| formula | method | remark | thermal conductivity (Allen-Feldman, 300 K) [W m⁻¹ K⁻¹] | thermal diffusivity D at room temperature [mm²/s] |
|---|---|---|---|---|
| amorphous Ge34Sb13S30Te23 | r²SCAN+rVV10 | a learned potential made the glass; this method failed its lab check; its conductivities tend to be low | 0.179 | 0.129 |